Computed values

| formula | symmetry | functional | result |
|---|---|---|---|
| GaNi3Y2 | P63/mmc | r²SCAN | intensity reflection coefficient at 450 nm 55 %; intensity reflection coefficient at 550 nm 61 %; intensity reflection coefficient at 633 nm 59 %; intensity reflection coefficient at 650 nm 59 % |
| I5Ra4Te | Immm | r²SCAN+rVV10 | average QTAIM charge of Ra 1.43 e; average QTAIM charge of Te -1.57 e; average QTAIM charge of I -0.83 e |
| Ir3AgCu2Al2 | Pmmm | r²SCAN | formation energy -0.3 eV atom⁻¹ |
| CeNa3S6Y2 | C2/m | r²SCAN | E(VB) − E(VB−1) in the spin channel of the valence-band maximum 2.03 eV; absolute VBM↑–VBM↓ separation 2.00 eV |